First-principles data

* tetragonal Bi2NiSr in P4/nmm: r²SCAN+rVV10 nearest-neighbour Ni–Bi distance 2.61 angstrom, Bi–Bi nearest-neighbor distance 3.23 angstrom, nearest-neighbour Sr–Ni distance 3.40 angstrom